Ru; PBEsol; lowest zone-center optical phonon frequency (negative if imaginary): 201.5 1/cm; α_V/3 (300 K): 5.835 ppm/°C; CTE perpendicular to c at 300 K: 5.262 ppm/°C; CTE ∥ c at 300 K: 6.981 ppm/°C; Grüneisen parameter at 300 K: 2.091; molar heat capacity at constant pressure and 300 K: 23.78 J/(mol K); vs measured: linear thermal expansion coefficient 6.4 10⁻⁶/K (298 K), linear thermal expansion coefficient 6.7 10⁻⁶/K (hcp, in the basal plane, 300 K), linear thermal expansion coefficient 8.8 10⁻⁶/K (hexagonal, along c, 323 K), heat capacity 24.1 J/(mol K) (hexagonal, 298 K)
tetragonal K2HgO2 (I4/mmm, #139); PET-OMAD-S (machine-learned potential); lowest zone-center optical phonon frequency (negative if imaginary): 83.30 1/cm; α_V/3 (300 K): 29.90 ppm/°C; CTE perpendicular to c at 300 K: 38.23 ppm/°C; CTE ∥ c at 300 K: 13.24 ppm/°C; Grüneisen parameter at 300 K: 1.449; molar heat capacity at constant pressure and 300 K: 116.35 J/(mol K)